DFT results

formula & space group & method & interband contribution to ε$_2$ at 3 eV & interband contribution to ε$_2$ at 5 eV \\
\hline
TaPd5 & Cmmm & r²SCAN & 24 & 6.7 \\